Computed values

crystal, space group, theory, real dielectric function ε1(633 nm), ε2 at 633 nm
CaC6 (calcium carbide), P6_3/mmc, r2SCAN, -6.5, 2.3
Y-Pd-In compound YPd4In6, I-42m, r2SCAN, 2.0, 26
Ca2PdAs (calcium palladium arsenide), P2_1/m, r2SCAN, 8.5, 12
BaBi2Sb, P4/mmm, r2SCAN+rVV10, -18, 14
rock salt holmium phosphide, -, r2SCAN, 7.4, 10
La-Rh-Bi compound LaRh3Bi2, P2_1/m, r2SCAN, -0.67, 15
PtIr5S8 (platinum iridium sulfide), F-43m, r2SCAN, 10, 8.6
Sr-In-Sn compound Sr2InSn2, C2/m, r2SCAN, 7.2, 19
La-Au-Al compound LaAuAl, P-6m2, r2SCAN, -1.4, 13
YFe8Al4, I4/mmm, r2SCAN, -9.5, 19
Sc-Pd-Pt compound Sc4Pd3Pt2, C2/m, r2SCAN, -2.2, 13
Ba3AuP (barium gold phosphide), P2_1/m, r2SCAN+rVV10, 4.4, 5.7
Ni3Zn7, C2/m, r2SCAN, -1.9, 9.8
Mg-Zr-Ta compound MgZr2Ta, Pmmm, r2SCAN, -3.5, 23
Ti4GeC2Sb, P-6m2, r2SCAN, 1.6, 16
Ca2YSnN, P4/mmm, r2SCAN, 9.5, 9.4